rock salt TeZn; PBEsol; volume of the unit cell (Z = 4) 180.8 Å³
Al₂NO₃Sc (R3m, rhombohedral); r2SCAN; volume of the conventional unit cell (hexagonal axes) 217.8 Å³; number of atoms in the cell 21; volume per atom 10.37 Å³
Ca₂₄Mg₇HgO₃₂ (calcium magnesium mercury oxide) (Fmmm, orthorhombic); r2SCAN0; conventional cell volume 3251 Å³; number of atoms in the cell 256
BaLaPd₂P₂ (barium lanthanum palladium phosphide) (C2/m, monoclinic); PET-MAD-S 1.6 (machine-learned potential); cell volume V 272.0 Å³; number of atoms in the cell 12
CdHgSe₃TeZn₂ (Pm, monoclinic); PET-MAD-S 1.6 (machine-learned potential); unit cell volume 218.5 Å³; number of formula units Z 1
BeP₂Si (Amm2, orthorhombic); PET-OMat-S (machine-learned potential); volume of the unit cell (32 atoms) 539.0 Å³
IrSb (P63/mmc); MACE-MPA-0 (machine-learned potential); cell volume (Z = 2) 79.09 Å³
IrPb (Cmcm); OFR2; unit cell volume 165.9 Å³; number of atoms in the cell 8
OSb₂Sr₄ (I4mm, tetragonal); PBEsol+D3 (remark: doubtful); cell volume V 405.6 Å³; number of atoms in the cell 14
Cs3FeI4F (Cm); r2SCAN+U; cell volume V (Z = 2) 809.3 Å³
beta-BH₄Na (P4₂/nmc, tetragonal); optB86b-vdW; unit cell volume (Z = 2) 107.5 Å³
Tl₂Sn₂S₅ (thallium tin sulfide) (C2/c, monoclinic); PBE; conventional cell volume (36 atoms) 1106 Å³; volume per atom 30.72 Å³
Ca₂N₄SeSr₆ (R3m, rhombohedral); r2SCAN+D3(BJ)-ATM; unit cell volume (hexagonal axes, Z = 3) 1030 Å³
Ta₃Co₈Sn intermetallic (R3m, rhombohedral); PBEsol; volume of the conventional unit cell (hexagonal axes) 444.4 Å³; number of atoms in the cell 36
SrCaBi₆ intermetallic (Amm2, orthorhombic); PBEsol; cell volume V 1457 Å³; number of formula units Z 6
WPtGe₂ (tungsten platinum germanide) (Fm-3m, cubic); PET-MAD-S 1.6 (machine-learned potential); unit cell volume (16 atoms) 240.7 Å³; volume per atom 15.04 Å³
CuO₂ (copper oxide) (Cmcm, orthorhombic); vdW-DF; unit-cell volume (Z = 4) 121.7 Å³
CsMgP (cesium magnesium phosphide) (P4/nmm, tetragonal); mBEEF; unit cell volume 180.6 Å³; number of formula units Z 2; volume per atom 30.09 Å³
Ho6CoTe2 (P-62m); r2SCAN+rVV10; unit-cell volume (Z = 1) 228.5 Å³; volume per atom 25.39 Å³
AlN (aluminum nitride) (F-43m, cubic); LDA; conventional cell volume 81.84 Å³; number of atoms in the cell 8
CuScSeS (P3m1); r2SCAN+rVV10; conventional cell volume (Z = 1) 77.96 Å³
Cd₂Cs₂S₅Sb₂Se (Cm, monoclinic); LDA; volume of the unit cell (24 atoms) 669.9 Å³; volume per atom 27.91 Å³
BaMoWO₆ (barium molybdenum tungsten oxide) (P312, trigonal); PET-OMat-S (machine-learned potential); unit cell volume 146.1 Å³; number of atoms in the cell 9; volume per atom 16.23 Å³
LaMnGa₃ intermetallic (I-4m2, tetragonal); r2SCAN; cell volume V (10 atoms) 200.1 Å³